First-principles data

Task: estimate the DFT-r2SCAN result for Fe3Ni (space group No. 123) (remark: elastically unstable).
Answer: elastic constant (C11) 280 GPa, elastic constant (C12) 80.6 GPa, elastic constant (C13) 156 GPa, elastic constant (C33) 273 GPa, elastic constant (C44) 57.5 GPa and elastic constant (C66) -1.9 GPa

Task: estimate the DFT-r2SCAN result for Ni9AlGe2 (space group No. 123).
Answer: elastic constant (C11) 311 GPa, elastic constant (C12) 159 GPa, elastic constant (C13) 161 GPa, elastic constant (C33) 309 GPa, elastic constant (C44) 126 GPa and elastic constant (C66) 129 GPa

Task: estimate the DFT-r2SCAN result for MnPd9Pt2 (space group No. 123).
Answer: elastic constant (C11) 241 GPa, elastic constant (C12) 169 GPa, elastic constant (C13) 161 GPa, elastic constant (C33) 239 GPa, elastic constant (C44) 84.0 GPa and elastic constant (C66) 96.2 GPa

Task: estimate the r²SCAN+rVV10 result for Y5AsTe5 (space group C2/m).
Answer: elastic constant (C11) 110 GPa, elastic constant (C12) 15.8 GPa, elastic constant (C13) 34.1 GPa, elastic constant (C22) 152 GPa, elastic constant (C23) 16.3 GPa and elastic constant (C33) 112 GPa

Q: What does r²SCAN+rVV10 give for C3H9Br3P2 (space group No. 14)?
A: The elastic constant (C11) is 26.1 GPa, the elastic constant (C12) is 5.2 GPa, the elastic constant (C13) is 5.0 GPa, the elastic constant (C22) is 25.3 GPa, the elastic constant (C23) is 4.7 GPa and the elastic constant (C33) is 24.4 GPa.

Task: estimate the DFT-r2SCAN result for BiGaSbO6 (space group No. 163).
Answer: elastic constant (C11) 290 GPa, elastic constant (C12) 127 GPa, elastic constant (C13) 108 GPa, elastic constant (C33) 201 GPa, elastic constant (C44) 94.3 GPa and elastic constant (C15) 19.3 GPa

Q: What does r²SCAN+U+rVV10 give for Tl2VCl3F (space group Immm) (remark: elastically unstable)?
A: The elastic constant (C11) is 88.4 GPa, the elastic constant (C12) is 26.9 GPa, the elastic constant (C13) is 19.4 GPa, the elastic constant (C22) is 80.2 GPa, the elastic constant (C23) is 10.7 GPa and the elastic constant (C33) is 62.6 GPa.

Task: estimate the r²SCAN+rVV10 result for BaPtBi2 (space group No. 65).
Answer: elastic constant (C11) 113 GPa, elastic constant (C12) 25.8 GPa, elastic constant (C13) 20.2 GPa, elastic constant (C22) 69.9 GPa, elastic constant (C23) 53.8 GPa and elastic constant (C33) 127 GPa

Task: estimate the DFT-r2SCAN result for orthorhombic Ca2Ge.
Answer: elastic constant (C44) 21.2 GPa, elastic constant (C55) 21.5 GPa and elastic constant (C66) 34.8 GPa

Task: estimate the DFT-r2SCAN result for LuCuO2 (space group P63/mmc).
Answer: elastic constant (C11) 203 GPa, elastic constant (C12) 69.1 GPa, elastic constant (C13) 102 GPa, elastic constant (C33) 323 GPa and elastic constant (C44) 15.4 GPa

Q: What does DFT-r2SCAN give for Ca6GaSn2 (space group No. 189)?
A: The elastic constant (C11) is 69.2 GPa, the elastic constant (C12) is 19.7 GPa, the elastic constant (C13) is 20.2 GPa, the elastic constant (C33) is 58.9 GPa and the elastic constant (C44) is 29.1 GPa.

Q: What does r²SCAN+rVV10 and r²SCAN give for MgIn2SnAs4 (space group No. 121)?
A: The elastic constant (C11) is 80.4 GPa, the elastic constant (C12) is 46.3 GPa, the elastic constant (C13) is 46.6 GPa, the elastic constant (C33) is 79.0 GPa, the elastic constant (C44) is 36.3 GPa and the elastic constant (C66) is 35.1 GPa.

Q: What does r²SCAN+rVV10 give for GeP2S6 (space group No. 146)?
A: The elastic constant (C15) is 2.1 GPa.

Task: estimate the r²SCAN+rVV10 result for C22H32N2NiO10 (space group P1).
Answer: elastic constant (C45) 1.7 GPa, elastic constant (C46) -1.5 GPa and elastic constant (C56) 0.7 GPa

Q: What does DFT-r2SCAN give for Sr3Mg7Sn4 (space group No. 12)?
A: The elastic constant (C11) is 87.8 GPa, the elastic constant (C12) is 19.0 GPa, the elastic constant (C13) is 11.8 GPa, the elastic constant (C22) is 85.6 GPa, the elastic constant (C23) is 31.0 GPa and the elastic constant (C33) is 67.1 GPa.

Task: estimate the DFT-r2SCAN result for YbRhB4 (space group No. 55).
Answer: elastic constant (C11) 465 GPa, elastic constant (C12) 99.5 GPa, elastic constant (C13) 102 GPa, elastic constant (C22) 467 GPa, elastic constant (C23) 103 GPa and elastic constant (C33) 388 GPa

Task: estimate the r²SCAN+rVV10 result for Ca2MgBi2 (space group No. 14).
Answer: elastic constant (C46) 2.1 GPa

Task: estimate the DFT-r2SCAN result for InAlIrO6 (space group No. 163).
Answer: elastic constant (C11) 345 GPa, elastic constant (C12) 144 GPa, elastic constant (C13) 125 GPa, elastic constant (C33) 217 GPa, elastic constant (C44) 83.1 GPa and elastic constant (C15) 2.1 GPa

Q: What does r²SCAN+U+rVV10 give for Cs3MnCl5 (space group No. 140)?
A: The elastic constant (C11) is 24.3 GPa, the elastic constant (C12) is 9.3 GPa, the elastic constant (C13) is 13.2 GPa, the elastic constant (C33) is 25.5 GPa, the elastic constant (C44) is 12.7 GPa and the elastic constant (C66) is 9.9 GPa.

Q: What does DFT-r2SCAN give for Ni5CuZn3 (space group No. 189)?
A: The elastic constant (C11) is 282 GPa, the elastic constant (C12) is 150 GPa, the elastic constant (C13) is 106 GPa, the elastic constant (C33) is 288 GPa and the elastic constant (C44) is 36.2 GPa.

Q: What does DFT-r2SCAN give for La2Pt4In5 (space group Fmmm)?
A: The elastic constant (C11) is 158 GPa, the elastic constant (C12) is 74.7 GPa, the elastic constant (C13) is 85.8 GPa, the elastic constant (C22) is 114 GPa, the elastic constant (C23) is 101 GPa and the elastic constant (C33) is 168 GPa.

Q: What does DFT-r2SCAN give for PdAg2Zn4 (space group P2/m)?
A: The elastic constant (C46) is 2.7 GPa.

Q: What does DFT-r2SCAN give for Mg3Pd3In2 (space group Immm) (remark: elastically unstable)?
A: The elastic constant (C44) is 35.8 GPa, the elastic constant (C55) is -1.7 GPa and the elastic constant (C66) is 35.0 GPa.

Q: What does DFT-r2SCAN give for Ca4O(PO4)2 (space group P21)?
A: The elastic constant (C46) is 1.5 GPa.

Q: What does r²SCAN+U give for NiGaO3 (space group P-1)?
A: The elastic constant (C44) is 89.4 GPa, the elastic constant (C55) is 97.1 GPa, the elastic constant (C66) is 103 GPa, the elastic constant (C14) is 1.2 GPa, the elastic constant (C15) is -19.2 GPa and the elastic constant (C16) is 21.7 GPa.

Task: estimate the DFT-r2SCAN result for ZrRh2 (space group No. 62).
Answer: elastic constant (C11) 319 GPa, elastic constant (C12) 156 GPa, elastic constant (C13) 137 GPa, elastic constant (C22) 262 GPa, elastic constant (C23) 183 GPa and elastic constant (C33) 291 GPa

Task: estimate the r²SCAN+rVV10 result for C12H8Ag3N3O7 (space group No. 2).
Answer: elastic constant (C44) 5.0 GPa, elastic constant (C55) 7.7 GPa, elastic constant (C66) 7.8 GPa, elastic constant (C14) 0.2 GPa, elastic constant (C15) -4.1 GPa and elastic constant (C16) 0.8 GPa

Q: What does DFT-r2SCAN give for Ca2ScHfO6 (space group No. 14)?
A: The elastic constant (C46) is 0.3 GPa.

Task: estimate the DFT-r2SCAN result for TiVZn6 (space group P4/mmm).
Answer: elastic constant (C11) 140 GPa, elastic constant (C12) 80.4 GPa, elastic constant (C13) 93.5 GPa, elastic constant (C33) 151 GPa, elastic constant (C44) 87.6 GPa and elastic constant (C66) 88.7 GPa

Task: estimate the DFT-r2SCAN result for Sc3MnGa3 (space group No. 12).
Answer: elastic constant (C46) 1.8 GPa

Task: estimate the DFT-r2SCAN result for La6SnO12 (space group No. 2).
Answer: elastic constant (C44) 57.1 GPa, elastic constant (C55) 46.5 GPa, elastic constant (C66) 51.1 GPa, elastic constant (C14) 1.8 GPa, elastic constant (C15) -8.6 GPa and elastic constant (C16) 3.6 GPa

Task: estimate the DFT-r2SCAN result for ScHf4N5 (space group R-3m).
Answer: elastic constant (C11) 478 GPa, elastic constant (C12) 154 GPa, elastic constant (C13) 169 GPa, elastic constant (C33) 460 GPa, elastic constant (C44) 195 GPa and elastic constant (C14) 38.0 GPa